DFT results

KTaO3 (Pm-3m) (+2.4% biaxial strain in the (111) plane, other dimensions held) was studied in DFT-r2SCAN, where its E_strained − E_unstrained equals 20.51 meV/atom and its average in-plane stress (tensile positive) equals 10.59 GPa.

rock-salt hafnium nitride (+2.4% isotropic strain within the (110) plane) was studied in PET-MAD-S 1.6 (machine-learned potential), where its E_strained − E_unstrained equals 17.39 meV/atom and its average in-plane stress (tensile positive) equals 9.709 GPa.

HfTiGe2Si2 (F222, #22) (-0.8% isotropic strain within the (010) plane) was studied in CHGNet 0.3.0 (machine-learned potential), where its E_strained − E_unstrained equals 1.051 meV/atom and its average in-plane stress (tensile positive) equals -1.384 GPa.

Within EAM (force field), hcp magnesium (+3% isotropic strain within the (10-10) plane) is found to have an E_strained − E_unstrained of 8.743 meV/atom and an average in-plane stress (tensile positive) of 1.991 GPa.

MoSeTe (P-6m2) (-1% biaxial strain in the (0001) plane) was studied in PET-OMat-S+D3(BJ) (machine-learned potential), where its E_strained − E_unstrained equals 2.550 meV/atom and its average in-plane stress (tensile positive) equals -1.924 GPa.

zinc-blende AlAs (F-43m) (-2.25% biaxial strain in the (001) plane) was studied in GFN1-xTB (tight binding), where its E_strained − E_unstrained equals 5.737 meV/atom and its average in-plane stress (tensile positive) equals -1.957 GPa.

Within DFT (LDA), cubic boron arsenide (+2.4% biaxial strain parallel to (110), zero out-of-plane strain) is found to have an E_strained − E_unstrained of 17.29 meV/atom and an average in-plane stress (tensile positive) of 8.289 GPa.

Within WC, hexagonal diamond silicon (P63/mmc, #194) (-1.5% isotropic strain within the (10-10) plane) is found to have an E_strained − E_unstrained of 6.083 meV/atom and an average in-plane stress (tensile positive) of -3.254 GPa.

Within MACE-MPA-0 (machine-learned potential), LiAg3Rh2O6 (C2/m, #12) (+1.5% [001] uniaxial strain) is found to have an E_strained − E_unstrained of 1.314 meV/atom and a uniaxial normal stress (compression negative) of 2.197 GPa.

Within MEAM (force field), Ir (iridium) (+3% isotropic strain within the (001) plane) is found to have an E_strained − E_unstrained of 45.64 meV/atom and an average in-plane stress (tensile positive) of 16.28 GPa.

Sc2InAlN4 (P2/m, #10) (-1.5% biaxial strain parallel to (001), zero out-of-plane strain) was studied in MACE-MPA-0+D3(BJ) (machine-learned potential), where its E_strained − E_unstrained equals 9.005 meV/atom and its average in-plane stress (tensile positive) equals -9.298 GPa.

Within PET-MAD-S 1.6 (machine-learned potential), RuO2 (ruthenium dioxide) (P42/mnm, #136) (-3% isotropic strain within the (001) plane) is found to have an E_strained − E_unstrained of 25.05 meV/atom and an average in-plane stress (tensile positive) of -13.45 GPa.

Within rigid-ion Morse (force field), ordered Sn0.5Si0.5O2 (Cmmm, #65) (applied [010]–[100] shear of +1.5%) is found to have an E_strained − E_unstrained of 0.750 meV/atom and a shear stress τ of 1.570 GPa.

Al2PAs (P3m1) (+2.4% biaxial strain in the (11-20) plane, other dimensions held) was studied in PET-OMat-S+D3(BJ) (machine-learned potential), where its E_strained − E_unstrained equals 14.20 meV/atom and its average in-plane stress (tensile positive) equals 4.231 GPa.

Within GFN1-xTB (tight binding), B2NP (P3m1, #156) (+0.5% [1-100] uniaxial strain) is found to have an E_strained − E_unstrained of 0.285 meV/atom and a uniaxial normal stress (compression negative) of 1.998 GPa.

A 2D sheet of ZrNCl (zirconium nitride chloride) (-2.4% equibiaxial in-plane strain) was studied in DFT-PBEsol, where its E_strained − E_unstrained equals 16.14 meV/atom and its average in-plane stress (tensile positive) equals -4.513 N/m.